We ran r²SCAN + SOC on Fe1 Fr2 Te2 [Ibam, No. 72] and found that its Fe orbital magnetic moment (spin quantization axis along c) is 0.089 μ_B, its Te orbital magnetic moment (spin quantization axis along c) is 0.002 μ_B, its m_orb(Fe) for M ∥ a is 0.088 μ_B and its m_orb(Te) for M ∥ a is 0.002 μ_B.
We ran r2SCAN on As1 Ce1 Ni1 O1 [P4/nmm, No. 129] and found that its NN Ni–As separation is 2.33 Å and its NN Ce–O separation is 2.34 Å.
When NbMoN2 [Pnnm] is calculated with PET-MAD-S 1.6 (machine-learned potential), the lowest optical phonon frequency at Γ (imaginary shown as negative) is -206.5 1/cm.
We ran r²SCAN with HSE06 band edges on interstitial sulfur (Sᵢ) in In1 S6 Sc3 [R3, No. 146] (at the allowed chemical potentials that minimize its formation energy) (remark: further charges may be stable) and found that its formation energy with the Fermi level at midgap is 1.15 eV.
We ran r2SCAN on S1 Zr2 [P6₃/mmc, No. 194] and found that its lowest optical phonon frequency at Γ (imaginary shown as negative) is 85.36 1/cm.
When Al1 In4 La5 [P4/mmm, No. 123] is calculated with r2SCAN, the Vzz(Al) is -0.01 ×10²¹ V/m².
We ran r2SCAN on Sc2Mn2Zn15 [R-3m] and found that its mean atoms-in-molecules (AIM) charge on Sc is 1.53 e, its mean atoms-in-molecules (AIM) charge on Mn is 0.31 e and its mean atoms-in-molecules (AIM) charge on Zn is -0.25 e.
When FePt3Sb8 [P2/m] is calculated with r2SCAN, the N(EF) with SOC is 0.20 per eV per atom.
When negative charge carriers (e⁻) in Ba1 F5 Sb1 [Pbcm, No. 57] is calculated with HSE06 + SOC, the peak thermoelectric power factor per relaxation time at 300 K for a thermopower magnitude of 100 μV/K or more is 9.0 ×10¹⁰ W/(m K² s).
We ran HSE06+D3 on O7 S1 Te2 [Pmn2₁, No. 31] and found that its calculated Eg^dir is 5.04 eV, its calculated Eg (with SOC) is 4.83 eV, its density ρ is 4.69 g/cm³ and its decomposition energy ΔEd (compound minus competing phases) is -45 meV atom⁻¹. Experiment gives it a density of 4.61 g/cm³ (calculated from X-ray cell).
When Al1 C4 Li1 N8 Sr2 [C2/c, No. 15] is calculated with HSE06, the calculated Eg (with SOC) is 4.84 eV.
We ran LDA on Hf1 Se3 [P2₁/m, No. 11] and found that its calculated minimum vertical band gap is 0.518 eV.